Within DFT (PBEsol), hexagonal Fe3Cu [No. 194] is found to have a net magnetic moment μ of 1.22 μ_B/atom.
Within r2SCAN+rVV10 with HSE06 band edges, V_{Se} in orthorhombic Zr2Se3S [No. 31] (Wyckoff position 2a at (0, 0.75, 0.37), chemical potentials most favourable to the defect) (remark: further charges may be stable) is found to have a midgap formation energy of 1.61 eV.
Within HSE06 hybrid DFT, W substituting for Ti (15-fold site) in Ti3SnN [Cmcm] (1 in 18) is found to have a density of states N(E) averaged over approximately EF ± 0.4 eV of 0.419 states/eV per atom.
Free carriers (electrons) in trigonal WMo2Te4Se2 [No. 156] was studied in HSE06+SOC, where its Seebeck coefficient at 900 K and a carrier concentration of 1e+18 cm⁻³ equals -358 uV/K, its Seebeck coefficient at 900 K and a carrier concentration of 1e+19 cm⁻³ equals -348 uV/K, its Seebeck coefficient at 900 K and a carrier concentration of 1e+20 cm⁻³ equals -164 uV/K and its Seebeck coefficient at 900 K and a carrier concentration of 1e+21 cm⁻³ equals -72 uV/K.
orthorhombic NiB [No. 63] (under +1.5% shear between [010] and [100]) was studied in r2SCAN meta-GGA, where its mean distance to the closest neighbouring atom equals 1.934 Å, its d_min(Ni–first shell) equals 2.085 Å and its longest center-to-vertex distance in the Ni coordination polyhedron equals 2.168 Å.
Bi(0001)/MoTe2 monolayer was studied in r2SCAN+rVV10 with HSE06 band edges (remark: this method failed a lab check: a barrier's change between two contacts, against spectra), where its electron injection barrier equals 0.321 eV and its hole injection barrier equals 1.06 eV.
monoclinic Sc3Ti4N8 [No. 12] was studied in r2SCAN meta-GGA, where its mean atomic volume equals 10.7 A^3/atom.
Within r2SCAN meta-GGA, monoclinic Sr2TiO(PO4)2 [No. 9] is found to have a shear modulus of 56.7 GPa, a Young's modulus E of 144 GPa, a Poisson ratio (ν) of 0.27, a density of 4.18 g/cm3, an inverse volume compressibility of 104 GPa and a universal elastic anisotropy (AU) of 0.67.